[r²SCAN+rVV10 on a learned potential's paths] alpha-stannous sulfide, S diffusion via vacancies, ion charge: -2, path: the easiest that leads in all three directions: energy barrier for 3D migration = 1.37 eV
[r²SCAN+rVV10 on a learned potential's paths] BaAgScTe2Se (Cmcm, orthorhombic), Ag diffusion via vacancies, ion charge: 1, path: the easiest that leads in all three directions: energy barrier for 3D migration = 1.91 eV